DFT results

eta-TiNi3 (P63/mmc)
functional: DFT-r2SCAN
heat of formation: -0.47 eV per atom
measured: formation enthalpy -140 kJ/mol (DO24)

PtAt2Br2 (Cmmm)
functional: r2SCAN+rVV10
electron mass parallel to the a-axis: 0.19 m0
me* along b: 0.43 m0
electron effective mass along c: 0.43 m0

lithium azide (LiN3) (R-3m)
functional: DFT-HSE06
calculated energy gap: 5.12 eV

trigonal selenium, +2.25% shear strain between [0001] and [1-100]
functional: rev-vdW-DF2
remark: doubtful: it relaxed to a cell whose proportions differ from the given one's by over 8%
energy relative to the unstrained structure: 1.389 meV per atom
shear stress τ: 0.798 GPa

CeRuIn2 (Cmcm)
functional: DFT-r2SCAN
⟨q_Bader⟩(Ce): 1.17 e
⟨q_Bader⟩(Ru): -0.95 e
⟨q_Bader⟩(In): -0.11 e

RaFe2As2 (I4/mmm)
functional: DFT-r2SCAN
calculated energy gap: 0.00 eV

Mg4Ni5Bi4 (R3m)
functional: DFT-r2SCAN
unscreened plasma energy of the conduction electrons: 4.01 eV
minimum Drude plasma frequency over polarization directions: 3.14 eV
lowest plasmon energy: 14.30 eV
solar absorptance of an opaque sample: 46 %
luminous transmittance of a 10 nm thick film: 32 %
spectral width of the indefinite-permittivity range: 0.00 eV

Sr3Ca3PbS8 (R-3m)
functional: DFT-r2SCAN
lowest q = 0 optical phonon frequency ν_opt (minus sign if imaginary): 70.27 cm⁻¹

K7Au3O2 (I4/mmm)
functional: DFT-HSE06
calculated energy gap: 1.57 eV

C20H28NiS6 (P-1)
functional: r2SCAN+rVV10
me* (10° from a*): 1.1 m0
conduction-band effective mass at 2° to the b direction: 6.8 m0

CaNiAgGe2 (I-4m2)
functional: DFT-r2SCAN
λ at the reflectance dip: 580 nm
R at the reflectance dip: 35 %

Ba3Cr2SbO9 (Ama2)
functional: r2SCAN+U
heat of formation: -2.59 eV per atom

Fddd Sc2S3(001) on R3m GeTe(11-20)
functional: r2SCAN+rVV10
work per unit area to separate the interface into two free surfaces: 0.44 J/m²
shortest nearest-neighbour distance across the interface: 2.46 angstrom
interface dipole Δ: -0.04 eV

Ta3Ni (Pm-3n)
functional: DFT-HSE06
lowest q = 0 optical phonon frequency ν_opt (minus sign if imaginary): 89.47 cm⁻¹

Li2AuIn (F-43m)
functional: DFT-r2SCAN
minimum ħω_p over polarizations: 7.57 eV
second-highest principal plasma energy divided by the highest: 1
solar absorptance αs (flat surface): 17 %
visible light transmittance of a film 10 nm thick: 61 %
quasi-static Q_LSPR (−ε1/ε2) at 350 nm: 0.00
reflectance R at λ = 350 nm: 24 %

rutile germanium dioxide
functional: DFT-HSE06
electron density-of-states effective mass (HSE06): 0.28 m0
Nv*K* (electrons, HSE06): 1
smallest principal electron effective mass (HSE06): 0.24 m0
me* (HSE06, heaviest direction): 0.31 m0
assured Nv*K* for electrons (HSE06): 1
assured HSE06 electron DOS effective mass: 0.28 m0

Zr4HfSiN2 (P-6m2), +2.4% biaxial strain in the (0001) plane, other dimensions held
functional: DFT-HSE06
calculated energy gap: 0.00 eV

Sc4CNS2 (P2/m)
functional: DFT-r2SCAN
bulk modulus B: 140 GPa

beta-NaFeO2-type zinc germanium nitride, -2% uniaxial strain along [100]
functional: DFT-r2SCAN
lowest q = 0 optical phonon frequency ν_opt (minus sign if imaginary): 130.8 cm⁻¹
relative permittivity εr (electronic contribution, averaged over directions): 5.492
direction-averaged n(0): 2.343
measured: ZnGeN2 (Pna21): refractive index 2.34 (film, at 632.8 nm, in the basal plane, TM guided mode, assumed to be n_y)

Ca3Ag2Zn (P4/mmm)
functional: MACE-MPA-0 (machine-learned potential)
stiffness matrix element C44: 21.53 GPa
Hill-averaged Poisson ratio: 0.248
polycrystalline P-wave velocity: 3.612 km s⁻¹
S-wave velocity of the polycrystalline material: 2.090 km s⁻¹
ΘD (elastic): 234.4 K

Hf6TiN8 (Fm-3m)
functional: DFT-r2SCAN
theoretical density: 11.50 g/cm³
ΔE vs. competing phases: 3 meV per atom
atomisation energy per atom: 7.32 eV per atom
total DOS at the Fermi energy: 0.26 per eV per atom

CuZn(110) on CdF2(111) (fluorite structure)
functional: r2SCAN+rVV10
interfacial distance: 1.93 angstrom

CsUPuO6 (Imma)
functional: DFT-r2SCAN
electron mass parallel to the a-axis: 18 m0

LaTe in contact with InAlAs2(001)
functional: r2SCAN with HSE06 band edges
remark: this method failed its lab check
electron Schottky barrier: 0.08 eV
hole Schottky barrier: 1.28 eV

ordered Hf0.5Zr0.5SiSe4 (I-4)
functional: DFT-PBEsol
D(E) averaged from about 0.4 eV below to about 0.4 eV above EF: 0.186 states/eV per atom

La5In2Sb (I4/mcm)
functional: DFT-r2SCAN
EFG tensor eigenvalue Vzz for In: -8.81 ×10²¹ V/m²
ηQ(In): 0.37
magnitude of CQ(In): 164 MHz
highest ν_NQR(In): 27.1 MHz
EFG tensor eigenvalue Vzz for Sb: -10.2 ×10²¹ V/m²
ηQ(Sb): 0.00

Y4Al2O9 (P21/c), neutral O vacancy, site 4e at 0.32 0.72 0.38, O-rich
functional: DFT-r2SCAN
ΔEf: 6.07 eV

Ag2Cu3Al2 (C2/m), -1% uniaxial strain along [001]
functional: DFT-PBEsol
lowest q = 0 optical phonon frequency ν_opt (minus sign if imaginary): 83.24 cm⁻¹

Pr2Mn3Cu9As7 (P-6)
functional: DFT-r2SCAN
As 4s orbital occupancy per atom: 1.6
occupied As 4s band centre relative to EF: -12.23 eV
As 4p orbital occupancy per atom: 4.2
occupied As 4p band centre relative to EF: -4.36 eV

tetragonal strontium tungstate, point defect Pt_{W}, 25% Pt
functional: DD-PBE0
calculated max. energy gap near EF: 3.229 eV
calculated E_LUMO − E_HOMO: 3.229 eV
net spin magnetization integrated over the cell: 2 μB
maximum site-projected spin moment: 0.556 μB

ordered Mg0.25Zn0.75S (P-43m), point defect S_{i}
functional: r2SCAN with HSE06 band edges
full width at half maximum of the emission band at 300 K for electron capture at charge +1: 0.38 eV

CaLa2P (R-3m)
functional: r2SCAN+rVV10
La–P nearest-neighbor distance: 2.91 angstrom
Ca–La nearest-neighbor distance: 4.02 angstrom